r2SCAN+U shifted to the HSE06 gap run on SrNi2V2O8·2H2O (C2/m) finished: refractive index along the b axis at 589 nm = 1.99, refractive index at 589 nm at 32° to the c axis = 2.01, refractive index at 589 nm for light polarized at 57° to a = 2.06